First-principles data

With MACE-MPA-0 (machine-learned potential), we obtain for tetragonal SnNbPb2O6 (P4/mmm) a unit cell volume (10 atoms) of 140.3 Å³ and a volume per atom of 14.03 Å³. With MACE-MPA-0 (machine-learned potential), we obtain for InCu3 (P-6m2) a unit cell volume of 61.56 Å³ and a number of atoms in the cell of 4. With r²SCAN, we obtain for Na2BaNCl (P4/mmm) a unit cell volume (5 atoms) of 122.4 Å³ and a volume per atom of 24.49 Å³. With r²SCAN+rVV10, we obtain for tetragonal K4OI2 (I4/mmm) a unit cell volume (Z = 2) of 470.5 Å³. With r²SCAN, we obtain for monoclinic LiNa4Cl5 (C2/m) a unit cell volume of 420.0 Å³, a number of formula units Z of 2 and a volume per atom of 21.00 Å³. Calculations on tetragonal Ga2Ag2La (I4/mmm) with PET-MAD-S 1.6 (machine-learned potential) yield a unit cell volume of 207.2 Å³ and a number of atoms in the cell of 10. With MACE-MPA-0 (machine-learned potential), we obtain for tetragonal AlGa2P2As (I-4m2) a unit cell volume (12 atoms) of 260.6 Å³ and a volume per atom of 21.71 Å³. With SevenNet-0 (machine-learned potential), we obtain for orthorhombic scandium tantalate (Cmc21) a unit cell volume (24 atoms) of 313.2 Å³. Calculations on monoclinic nickel phosphorus trisulfide (C2/m) with PBE+D3(BJ) yield a unit cell volume of 352.8 Å³ and a number of atoms in the cell of 20. With LDA, we obtain for rhombohedral TcCsCl6 (R-3m) a unit cell volume (hexagonal axes, 24 atoms) of 617.8 Å³. Calculations on CsTlF3 (Fm-3m) with GGA-PBEsol yield a unit cell volume (Z = 8) of 847.2 Å³ and a volume per atom of 21.18 Å³. With r²SCAN, we obtain for cubic Ga3AlPt4Ge4 (P-43m) a unit cell volume (12 atoms) of 211.4 Å³. Calculations on trigonal PdCaPO6 (P312) with r²SCAN yield a unit cell volume (Z = 1) of 102.6 Å³. With rev-vdW-DF2, we obtain for trigonal TaSbF (P3m1) a unit cell volume of 57.27 Å³ and a number of formula units Z of 1. With PET-OMAD-S (machine-learned potential), we obtain for orthorhombic GaKH2 (Cmcm) a unit cell volume of 282.7 Å³, a number of formula units Z of 4 and a volume per atom of 17.67 Å³. With WC, we obtain for Li7O2Cl3 (I4/mmm) a unit cell volume of 303.5 Å³ and a number of atoms in the cell of 24.